DFT results

When Cu2NiTaO6 [P1] is calculated with r2SCAN+U, the Ta–O nearest-neighbor distance is 1.88 angstrom, the Cu–O nearest-neighbor distance is 1.94 angstrom and the Ni–O nearest-neighbor distance is 2.00 angstrom.

We ran hybrid DFT (HSE06) on MgPd2Cu [Fm-3m] and found that its lowest zone-center optical phonon frequency (negative if imaginary) is 141.7 cm⁻¹.

We ran PET-MAD-S 1.6 (machine-learned potential) on InGaBSb3 [Imm2] and found that its volume is 27 Å3/atom.

We ran r2SCAN+rVV10 on C15H15Br2Cu2N3O3 [P-1] and found that its second-order elastic constant C24 is 1.1 GPa, its second-order elastic constant C25 is -0.8 GPa, its second-order elastic constant C26 is -4.3 GPa, its second-order elastic constant C34 is 5.8 GPa, its second-order elastic constant C35 is -1.6 GPa and its second-order elastic constant C36 is -1.6 GPa.

We ran r2SCAN+SOC on electrons in C10H14B2CdCl4N2O4 [P-1] (remark: The electrons are so heavy that they may hop rather than move in bands, which the calculation assumes) and found that its Seebeck coefficient S at T = 900 K and doping concentration 1e+18 cm⁻³ is -741 uV/K, its Seebeck coefficient S at T = 900 K and doping concentration 1e+19 cm⁻³ is -543 uV/K, its Seebeck coefficient S at T = 900 K and doping concentration 1e+20 cm⁻³ is -344 uV/K and its Seebeck coefficient S at T = 900 K and doping concentration 1e+21 cm⁻³ is -144 uV/K.

We ran r2SCAN+rVV10 on amorphous As–S (42 at.% As and 58 at.% S) (remark: a learned potential made the glass; this method failed its lab check; its conductivities tend to be low) and found that its kAF (T = 100 K) is 0.146 W/mK, its kAF (T = 150 K) is 0.164 W/mK, its kAF (T = 200 K) is 0.173 W/mK, its kAF (T = 250 K) is 0.178 W/mK, its kAF (T = 400 K) is 0.185 W/mK and its kAF (T = 500 K) is 0.187 W/mK.

When Bi25FeO39 [R3] is calculated with r2SCAN+U, the average atomic basin volume of bismuth from Bader analysis is 20.2 Å3, the average atomic basin volume of iron from Bader analysis is 9.5 Å3 and the average atomic basin volume of oxygen from Bader analysis is 14.3 Å3.

We ran hybrid DFT (HSE06) on AcWN3 [P4mm] and found that its theoretical band gap is 0.0 eV.

When Y2InTe4 [R-3m] is calculated with optB86b-vdW, the magnetization M is 0.0 μB per atom.

We ran DFT (r2SCAN) on Pd2Ag6Au [P42/mnm] and found that its volume is 17 Å3/atom.

When TiCoPd2 [P4/mmm] is calculated with DFT (PBEsol), the volume is 13 Å3/atom.

When YCrB4 [Pbam] is calculated with DFT (r2SCAN), the second-order elastic constant C44 is 211 GPa, the second-order elastic constant C55 is 209 GPa and the second-order elastic constant C66 is 235 GPa.

When the V(As) defect in PtSi3As2 [P1] (Wyck. 1a, frac. coords. 0.94 0.56 0.59, most defect-favoring growth limit) is calculated with r2SCAN with HSE06 band edges (remark: further charges may be stable), the E_form at the VBM (q = 0) is 2.52 eV and the E_form at the VBM (q = -1) is 2.93 eV.

We ran DFT (r2SCAN) on Mg4Pd7Si6 [Im-3m] and found that its PDOS(EF) of palladium 4d orbitals per eV per atom of Pd is 0.15 and its PDOS(EF) of silicon 3p orbitals per eV per atom of Si is 0.25.

We ran r2SCAN+rVV10 on ordered Ca3As1.5P0.5 [P2_1/c] and found that its electron effective mass is 0.51 m_e.

When CsRb2MoCl6 [Pmmn] is calculated with r2SCAN+U+rVV10, the occupation n_5p per Cs atom is 6.0, the centre of gravity of the occupied Cs 5p states with respect to the top of the valence band is -7.16 eV, the occupation n_4p per Rb atom is 6.0, the centre of gravity of the occupied Rb 4p states with respect to the top of the valence band is -9.58 eV, the occupation n_4d per Mo atom is 4.5 and the centre of gravity of the occupied Mo 4d states with respect to the top of the valence band is -2.43 eV.

We ran hybrid DFT (HSE06) on BaSr [P-3m1] and found that its theoretical band gap is 0.0 eV.

When Ba3Al2S6 [C2/c] is calculated with r2SCAN+rVV10 and r2SCAN, the electron Fröhlich parameter αe is 3.72, the polaron binding energy for electrons is 109 meV, the e⁻ polaron eff. mass is 3.8 m_e, the hole Fröhlich parameter αh is 3.71, the Eb (hole polaron) is 109 meV and the averaged LO-phonon energy ELO is 28 meV.

When AuSiP [R3m] is calculated with DFT (r2SCAN), the B/G ratio is 2.04, the speed of longitudinal sound waves is 4.55 km s⁻¹, the transverse acoustic velocity is 2.48 km s⁻¹, the Debye sound velocity vD is 2.76 km s⁻¹, the Debye temperature θD is 302 K and the glass limit of κ_lat is 0.71 W/mK.

When Pt6ZnGa [P4/mmm] is calculated with DFT (r2SCAN), the average imaginary part of the interband relative permittivity (800–2500 nm) is 29.

When the 99Ru Mössbauer spectrum of Zr2Ru5GaSi2 [P4/mbm] is calculated with DFT (r2SCAN), the site-averaged isomer shift δIS (rel. to Ru metal) is -0.37 mm/s.

When Ba2Ni3F10 [C2/m] is calculated with r2SCAN+U, the B/G ratio is 2.31, the speed of longitudinal sound waves is 4.90 km s⁻¹, the transverse acoustic velocity is 2.57 km s⁻¹, the Debye sound velocity vD is 2.87 km s⁻¹, the Debye temperature θD is 360 K and the glass limit of κ_lat is 0.99 W/mK.

When SrSn2 [R-3m] is calculated with DFT (r2SCAN), the G-modulus is 27.5 GPa, the modulus of elasticity is 66.4 GPa, the Poisson's ratio σ is 0.21, the ρ is 5.20 g/cm^3, the incompressibility K is 38.1 GPa and the elastic anisotropy (universal index) is 0.12.

We ran DFT (r2SCAN) on MoZn3 [Cmmm] and found that its volume-normalised absorption cross-section of a small spherical particle in water over 400–700 nm is 12 μm²/μm³ and its volume-normalised absorption cross-section of a small spherical particle in water over 700–1350 nm is 4.6 μm²/μm³.

We ran r2SCAN+U+rVV10 on Na2VBr4 [Cmmm] and found that its average vanadium spin moment with its induced spin polarisation included is 3 μB.

When Y2Ag3Si [Fmmm] is calculated with DFT (r2SCAN), the colour parameter L* is 78, the a* is -2, the CIE b* is 16 and the chroma C* is 16.

We ran hybrid DFT (HSE06) on ZnSnSb2 (zinc tin antimonide) [R3m] and found that its average DOS within approximately ±0.2 eV of the Fermi level is 0.043 states/eV per atom.

When SrNiSn [P4/nmm] is calculated with DFT (r2SCAN), the abs(CQ) for Ni is 0.378 MHz, the highest-frequency Ni NQR line is 0.189 MHz, the electric field gradient (EFG) Vzz at tin nuclei is 3.04 ×10²¹ V/m² and the (Vxx − Vyy)/Vzz at the Sn site is 0.00.

When the Fe(W) defect in ordered W0.5Mo0.5S2 [P-3m1] is calculated with r2SCAN+rVV10 with HSE06 band edges (remark: further charges may be stable), the unpaired-spin count for q = +1 is 1, the unpaired-spin count for q = 0 is 2 and the unpaired-spin count for q = -1 is 3.

We ran DFT (r2SCAN) on Ca2Ta2O7 [C2/m] (at 300 K) and found that its κph is 5.0 W/mK, its isotopically pure lattice thermal conductivity is 5.0 W/mK, its polycrystalline lattice thermal conductivity (100 nm grain size) is 3.4 W/mK, its lattice heat diffusivity is 2.5 mm²/s, its constant-volume heat capacity is 1.99 MJ/(m³ K) and its Cv-weighted anharmonic phonon linewidth as % of frequency is 2.5.

We ran DFT (r2SCAN) on CuZn2AlSe4 [I-42m] and found that its Kurtz–Perry effective second-harmonic generation coefficient dKP is 11.4 pm/V, its maximum SHG coefficient d for parallel pump and harmonic polarizations is 15.5 pm/V and its Miller δ is 0.061 pm/V.

We ran hybrid DFT (HSE06) on Mg10Si3O14F4 [Pnnm] and found that its theoretical Eg (direct) is 6.99 eV.